Computed values

rhodium copper boride (Rh₂CuB) (Cmcm) / DFT-r2SCAN / shortest Rh–B bond length 2.14 Å / shortest Cu–B bond length 2.37 Å
silver bismuth gallium sulfide (Ag₂BiGaS₄) (Pmn2₁) / DFT-r2SCAN / ratio of bulk modulus to shear modulus 3.59 / longitudinal speed of sound 3.45 km s⁻¹ / transverse acoustic velocity 1.56 km s⁻¹ / Debye-averaged speed of sound 1.76 km s⁻¹ / Debye temperature TD 181 K / minimum lattice thermal conductivity 0.44 W m⁻¹ K⁻¹
neodymium palladium arsenide (NdPdAs) (P6₃/mmc), mobile holes (h⁺) / DFT-HSE06 / thermopower at 900 K for a doping level of 1e+18 cm⁻³ -12 uV/K / thermopower at 900 K for a doping level of 1e+19 cm⁻³ -12 uV/K / thermopower at 900 K for a doping level of 1e+20 cm⁻³ -7 uV/K / thermopower at 900 K for a doping level of 1e+21 cm⁻³ 27 uV/K
YScO₂(O₂) (Cm), N replacing O (NO), 2a site at (0.78, 0, 0.66) / r2SCAN with HSE06 band edges / (+/0) donor level above the valence band 2.03 eV / (+/0) donor level below the conduction band 3.42 eV / (0/-) acceptor level above the valence band 2.49 eV / (0/-) acceptor level below the conduction band 2.96 eV
scandium sulfide (Sc₄S₃) (Cmmm), neutral Sc vacancy defect (VSc) (4-fold site), 28-site supercell / DFT-PBEsol / electronic DOS in a window of about ±0.4 eV centered on the Fermi energy 0.534 states/eV per atom
Ti3Mo2 (R-3m), (0001) surface, 13.7 Å film / EAM (force field) / surface formation energy 1.80 J/m2
AuPS₂ (Pm), atomically thin sheet, 3-layer / PET-OMat-S+D3(BJ) (machine-learned potential) / cleaving energy 0.45 J/m2
calcium zinc germanide (Ca₂Zn₅Ge₃) (Ibam) / DFT-r2SCAN / average interband dielectric loss factor ε″ over the 800–2500 nm band 31
Ag₄SiO₄ (P4₂/n), temperature: 300 / Boltzmann equation in PET-MAD, on a structure that the potential relaxed and DFT didn't / relative coherence contribution to the lattice thermal conductivity at room temperature (BTE, machine-learned potential) 25.39 % / relative contribution of four-phonon processes to the scattering of heat-carrying modes at room temperature, from the Boltzmann transport equation with a machine-learned potential 20.9 % / MLIP-BTE mean free path Λ50 at 50% thermal conductivity accumulation at room temperature 3.6 nm / MLIP lattice thermal conductivity in the a direction at room temperature from the phonon BTE 1.15 W m⁻¹ K⁻¹ / phononic thermal conductivity κph parallel to the crystallographic b axis at room temperature from the BTE with a machine learning potential (MLP) 1.15 W m⁻¹ K⁻¹ / lattice thermal conductivity along [001] at room temperature obtained by solving the BTE with MLIP force constants 0.80 W m⁻¹ K⁻¹
CaCr(PO₄)₂ (C2/m) / r2SCAN+U / effective mass of electrons along the crystallographic a axis 0.57 m0 / effective mass of electrons along the crystallographic b axis 5.1 m0 / effective electron mass along c* 7.3 m0
ScGeSbTe4 (R3m) / vdW-DF-C09 / formation energy per atom -0.52 eV atom⁻¹
WPt₈ intermetallic (I4/mmm) / DFT-r2SCAN / volume 15.3 Å3/atom